Simulation summary

At the optB88-vdW level, In₄Co₃FeTi₈ (P1, triclinic) (under 12 GPa pressure) shows a density of states within about 0.4 eV of the Fermi energy of 0.909 states/eV per atom. According to r2SCAN+rVV10, Ba₂KBr₅ (Immm, orthorhombic) has a ΔE(VB1–VB2) of 0.13 eV. At the r2SCAN+rVV10 level, AgYSrSe₃ (P2₁/m, monoclinic) shows an Ag 4d PDOS per atom integrated over occupied states of 9.8, an occupied Ag 4d band center relative to the valence band maximum of -4.06 eV, an Y 4d PDOS per atom integrated over occupied states of 1.8, a Se 4p PDOS per atom integrated over occupied states of 5.0 and an occupied Se 4p band center relative to the valence band maximum of -2.38 eV. At the DFT (PBEsol) level, CuCaO₂ (Cmmm, orthorhombic) (biaxial ε∥ = +3%, (010) plane) shows an average volume per atom of 12 Å³/atom. According to r2SCAN+rVV10, AuRbSe₂ (Cmcm, orthorhombic) has an effective electron mass in the c direction of 0.26 m0, an electron effective mass along b of 0.85 m0 and an electron effective mass along the a axis of 1.8 m0. According to DFT (r2SCAN), DyCoGe (Pnma) has a D(EF) of 0.45 per eV per atom. According to DFT (r2SCAN), ordered Hf₀.₅Ti₀.₅O₂ (P2/c, monoclinic) (temp. 600 K) has an a-axis lattice thermal conductivity of 3.0 W m-1 K-1, a lattice thermal conductivity κl in the b direction of 2.3 W m-1 K-1 and a lattice thermal conductivity κl in the c direction of 3.4 W m-1 K-1. According to r2SCAN+rVV10, K4BiF (Cmcm) has an electron effective mass mn* (density of states) of 0.16 m0, a conduction band effective density of states Nc at room temperature of 1.6e+18 cm^-3, an E_CB2 − E_CB1 of 0.95 eV, an effective mass of holes of 1.2 m0, a m*_DOS,h of 2.0 m0 and a hole effective density of states (Nv) at room temperature of 7.2e+19 cm^-3. According to r2SCAN+U, MnCaSbO₆ (P3̄1c, trigonal) has an average partial charge on calcium by Bader partitioning of 1.67 e, an average partial charge on manganese by Bader partitioning of 2.04 e, an average partial charge on antimony by Bader partitioning of 3.05 e and an average partial charge on oxygen by Bader partitioning of -1.13 e. According to DFT (r2SCAN), Tm2Ge2O7 (P41212) has an electron effective mass mn* (density of states) of 0.44 m0, a conduction band effective density of states Nc at room temperature of 7.2e+18 cm^-3, an E_CB2 − E_CB1 of 1.12 eV, an effective mass of holes of 13 m0, a m*_DOS,h of 12 m0 and a hole effective density of states (Nv) at room temperature of 1e+21 cm^-3. According to r2SCAN+U, MnSrBaO₄ (I4mm, tetragonal) (temp. 300 K) has a lattice thermal conductivity along the a axis within a single 100 nm grain of 5.7 W m-1 K-1, an intragrain lattice thermal conductivity along b for a grain size of 100 nm of 5.7 W m-1 K-1 and a κL along c in a single 100 nm grain of 2.2 W m-1 K-1. At the r2SCAN+U level, MoNbMg₂O₆ (R3, rhombohedral) shows a vibrational free energy F_vib at T = 50 K of 69 meV atom⁻¹, a vibrational free energy F_vib at T = 100 K of 69 meV atom⁻¹, a vibrational free energy F_vib at T = 200 K of 62 meV atom⁻¹, a vibrational free energy F_vib at T = 298 K of 48 meV atom⁻¹, a vibrational free energy F_vib at T = 600 K of -29 meV atom⁻¹ and a vibrational free energy F_vib at T = 1000 K of -187 meV atom⁻¹. According to r2SCANh, MgGa(CN₂)₂(OH) (Cc, monoclinic) has an electronic part of the relative permittivity (εel) of 3.38, a wavenumber of the lowest optical phonon at the Γ point of 62 cm^-1 and a frequency of the highest optical mode at the Γ point (LO–TO splitting included) of 3781 cm^-1. At the DFT (r2SCAN) level, titanite-type CaGe2O5 (C2/c) shows a wavenumber of the most intense Raman band of 828 cm^-1, a percent area of the most intense Raman band of 21, a scattering efficiency of the strongest Raman line of 67 ×10⁻⁹ per cm per sr, a total Raman efficiency S_tot of 320 ×10⁻⁹ per cm per sr and an orientationally averaged clamped-ion permittivity of 3.54. At the r2SCAN+rVV10 level, NbHgI₆ (C2/m, monoclinic) shows a hole effective mass along [101] of 0.35 m0, an effective hole mass parallel to b of 4.1 m0 and a hole effective mass along [101̄] of 6.0 m0. According to DFT (r2SCAN), LuRa₂AsO₆ (Fm3̄m, cubic) has an average volume per atom of 14 Å³/atom.